DFT results

[r²SCAN+U] Ba10NiTi8NbO30 (I4/mmm, tetragonal): field gradient Vzz (Ni) = -0.61 ×10²¹ V/m², field gradient's asymmetry (Ni) = 0.02, quadrupole coupling size (Ni) = 2.39 MHz, highest NQR line (Ni) = 1.20 MHz, field gradient Vzz (Nb) = -2.09 ×10²¹ V/m², field gradient's asymmetry (Nb) = 0.00
[r2SCAN] Pd2Pt2Au3 (C2/m, monoclinic): field gradient Vzz (Pd) = -2.02 ×10²¹ V/m², field gradient's asymmetry (Pd) = 0.56, quadrupole coupling size (Pd) = 32.3 MHz, highest NQR line (Pd) = 9.18 MHz